| crystal | space group | system | functional | remark | result |
|---|---|---|---|---|---|
| Na₂Dy₂B₂TeO₁₀ | P2₁/c | - | r2SCAN meta-GGA | - | elastic constant (C46) 2.8 GPa |
| SrHfS₃ | P2₁/m | - | r2SCAN meta-GGA | - | r2SCAN gap without the coupling 1.32 eV |
| Li₄GeO₄ | Cmcm | Li_Ge | HSE06 hybrid DFT | - | transition level above valence band (-2/-3) 4.22 eV; transition level below conduction band (-2/-3) 1.97 eV |
| Sc₄RuIn | C2/c | - | r2SCAN meta-GGA | - | hydrostatic bulk modulus 55.2 GPa |
| BaB₁₂H₁₂ | P31c | - | r2SCAN meta-GGA | - | electron Frohlich coupling 2.65; electron polaron binding 59 meV; electron polaron mass 1.1 m_e; mean longitudinal polar phonon 21 meV |
| Cd₃Zn(SH)SeS₂Cl | P2₁/m | - | HSE06+D3 | - | calculated band gap 2.42 eV |
| Rb₂Te₃ | Pnma | O_Te, site 4c at 0.24 0.25 0.78, in the growth that favours it most | r²SCAN+rVV10 with HSE06 band edges | further charges may be stable | formation energy with Fermi level at valence band top (charge +1) 0.87 eV; formation energy with Fermi level at valence band top (charge 0) 1.23 eV; formation energy with Fermi level at valence band top (charge -1) 2.37 eV; formation energy with Fermi level at valence band top (charge -2) 3.36 eV |
| Al₂CS | I4̄2d | Co_Al | r²SCAN with HSE06 band edges | - | unpaired electrons (charge 0) 4; unpaired electrons (charge -1) 3 |